| Formula | Symmetry | Method | Energy spacing of the two uppermost valence bands [eV] |
|---|---|---|---|
| triclinic C16H17IN2O3 | No. 2 | r2SCAN+rVV10 | 0.00 |